Computed values

| Formula | Symmetry | Method | avg. spin mag. moment per Fe (own + induced) [Bohr magnetons] |
|---|---|---|---|
| CaFeGe₂O₆ | C2/c, #15 | r2SCAN+U | 4 |